DFT results

| Formula | Space group | Functional | Remark | Result |
|---|---|---|---|---|
| orthorhombic Hg2MgSe3 | Imm2, No. 44 | r2SCAN+rVV10 | - | cell volume V (12 atoms) 335.3 Å³ |
| cubic InCr3N4 | Pm-3m, No. 221 | DFT (PBE) | not the ground state | cell volume V (Z = 1) 82.08 Å³ |
| orthorhombic NbSrO3 | - | DFT (PBE) | - | cell volume V 266.6 Å³; number of atoms in the cell 20 |
| K6Fe6SnSi17O48 | P1 | r2SCAN+U | - | cell volume V (Z = 1) 1154 Å³ |
| monoclinic K4H2ClBr | P2/m, No. 10 | DFT (PBEsol) | - | cell volume V (Z = 1) 221.6 Å³; volume per atom 27.70 Å³ |
| monoclinic Ni3Te4 | C2/m, No. 12 | DFT-LDA | - | cell volume V 273.0 Å³; number of formula units Z 2; volume per atom 19.50 Å³ |
| α-chromium | - | DFT (PBE) | - | cell volume V 23.12 Å³; number of atoms in the cell 2 |
| Y7BiP5 | Cmcm | r2SCAN+rVV10 | - | cell volume V (52 atoms) 1280 Å³ |
| orthorhombic palladium silicide | Immm, No. 71 | DFT (PBEsol) | - | cell volume V (Z = 2) 82.66 Å³ |
| orthorhombic Rh4Zr3Ge4 | Immm, No. 71 | r2SCAN meta-GGA | - | cell volume V (Z = 2) 363.0 Å³; volume per atom 16.50 Å³ |
| cubic perovskite LaScO3 | Pm-3m | DFT (PBEsol) | - | cell volume V (Z = 1) 65.18 Å³; volume per atom 13.04 Å³ |
| Mg2Ti3Ga2C2 | P-3m1 | r2SCAN meta-GGA | - | cell volume V 133.7 Å³; number of atoms in the cell 9 |